DFT results

Q: What does r²SCAN give for tetragonal NiFeHf2 (P4/mmm, no. 123)?
A: The ħω_p is 4.97 eV, the root-mean-square Fermi velocity is 4.70 ×10⁵ m/s, the ρ0λ product is 9.88 ×10⁻¹⁶ Ω m², the ωp,min is 4.76 eV, the max. plasma freq. is 5.07 eV and the ρ0λ along the best axis is 9.44 ×10⁻¹⁶ Ω m².

Q: What does r²SCAN give for tetragonal Rh2YSr (P4/mmm, no. 123)?
A: The ħω_p is 5.48 eV, the root-mean-square Fermi velocity is 7.85 ×10⁵ m/s, the ρ0λ product is 13.2 ×10⁻¹⁶ Ω m², the ωp,min is 5.17 eV, the max. plasma freq. is 5.63 eV and the ρ0λ along the best axis is 12.8 ×10⁻¹⁶ Ω m².

Q: What does r²SCAN+rVV10 give for orthorhombic RhGeTe4 (Cmc2_1, no. 36)?
A: The nearest-neighbour Rh–Ge distance is 2.39 Å, the nearest-neighbour Rh–Te distance is 2.66 Å, the nearest-neighbour Ge–Te distance is 2.67 Å and the shortest Te–Te distance is 2.73 Å.

Q: What does r²SCAN + spin-orbit coupling give for electrons in Ba2LaSbO6 (R-3)?
A: The maximum PF/τ at room temperature is 12 ×10¹⁰ W/(m K² s), the maximum PF/τ at 600 K is 30 ×10¹⁰ W/(m K² s) and the maximum PF/τ at 900 K is 44 ×10¹⁰ W/(m K² s).

Q: What does r²SCAN give for Ga2AsSb (P3m1) (+2.4% uniaxial strain along [11-20]) (remark: without LO-TO splitting)?
A: The maximum zone-center phonon frequency (no LO-TO splitting) is 254 cm^-1.

Q: What does r²SCAN give for orthorhombic CuKTe4 (P2_12_12_1, no. 19)?
A: The net magnetization is 0.00 μB per atom.

Task: estimate the DD-RSH-CAM with spin-orbit coupling result for orthorhombic Al2InN3 (Cmc2_1, no. 36).
Answer: calculated energy band gap 4.05 eV

Q: What does PET-OMAD-S (machine-learned potential) give for VIr2Rh (P4/mmm)?
A: The shear modulus (VRH average) is 197.5 GPa, the VRH Young's modulus is 485.9 GPa, the C11 is 500.3 GPa, the C12 is 202.6 GPa, the C13 is 203.0 GPa and the C33 is 483.8 GPa.

Task: estimate the r²SCAN result for cubic MnNb (Pm-3m, no. 221).
Answer: bulk modulus 232 GPa

Q: What does r²SCAN give for orthorhombic Pt5CoSc6 (Cmmm, no. 65)?
A: The slope of ln(magnetic moment) vs. ln(volume) is 0.86 and the B is 141 GPa.

Q: What does HSE06 + spin-orbit coupling give for free holes in rhombohedral RhAlF6 (R-3, no. 148) (remark: The holes are so heavy that they may hop rather than move in bands, which the calculation assumes)?
A: The maximum PF/τ at room temperature is 8.8 ×10¹⁰ W/(m K² s), the maximum PF/τ at 600 K is 6.2 ×10¹⁰ W/(m K² s) and the maximum PF/τ at 900 K is 5.2 ×10¹⁰ W/(m K² s).

Task: estimate the LDA result for Cu (copper).
Answer: D(E) averaged from about 0.2 eV below to about 0.2 eV above EF 0.287 states/eV per atom, mean Fermi velocity ⟨vF⟩ 11.18 10⁵ m/s, shear modulus (VRH average) 63.09 GPa, VRH Young's modulus 170.1 GPa, C11 230.3 GPa and C12 165.5 GPa
When it is measured, the shear modulus is 44.1 GPa (fcc, polycrystal, annealed bar), the Young's modulus is 125 GPa (annealed), the C11 is 168.4 GPa (single crystal, 300 K, adiabatic) and the C12 is 121 GPa (fcc, single crystal).